Computed values

La4O in Pm-3m, #221
functional: PET-OMat-S (machine-learned potential)
cell volume V (5 atoms): 140.3 Å³

half-Heusler ZrCoSb
functional: GGA-PBEsol
cell volume V: 218.4 Å³
number of formula units Z: 4

Nb6NiPt in Pm-3, #200
functional: r²SCAN
cell volume V: 134.6 Å³
number of formula units Z: 1

CaNiSnN2 in P2_1/m, #11
functional: r²SCAN
cell volume V (80 atoms): 1015 Å³

CaMgHgF6 in Imm2, #44
functional: TM
cell volume V: 226.4 Å³
number of atoms in the cell: 18

Ba2AlO3Br in P4/nmm, #129
functional: r²SCAN
cell volume V: 260.3 Å³
number of formula units Z: 2

Ru2CoNiAl4 in P4mm, #99
functional: GGA-PBEsol
cell volume V: 99.20 Å³
number of formula units Z: 1
volume per atom: 12.40 Å³

Nb2ZrRe in P2/m, #10
functional: GGA-PBEsol
cell volume V: 69.57 Å³
number of atoms in the cell: 4

Mo3AlC2 in P63/mmc
functional: PET-OMAD-S (machine-learned potential)
cell volume V: 145.2 Å³
number of atoms in the cell: 12

CsBi2F7 in Immm, #71
functional: r²SCAN
cell volume V (Z = 4): 783.2 Å³
volume per atom: 19.58 Å³

ordered CdSe0.25Te0.25S0.5 in Amm2, #38
functional: GGA-PBEsol
cell volume V: 445.6 Å³
number of atoms in the cell: 16

C8H14N4OS in P-1, #2
functional: r2SCAN+rVV10
cell volume V (Z = 2): 501.2 Å³
volume per atom: 8.950 Å³

SrNi2AuGa in P4/nmm, #129
functional: GGA-PBE
cell volume V (Z = 2): 188.1 Å³
volume per atom: 18.81 Å³

CuTaVO6 in P1, #1
functional: PET-OMat-S (machine-learned potential)
remark: not the ground state
cell volume V: 108.5 Å³
number of atoms in the cell: 9

SrPd2H3 in Immm
functional: r²SCAN
cell volume V: 142.2 Å³
number of formula units Z: 2
volume per atom: 11.85 Å³

Ga2Al2AsSb3 in Pm
functional: GGA-PBEsol
cell volume V: 218.6 Å³
number of formula units Z: 1
volume per atom: 27.32 Å³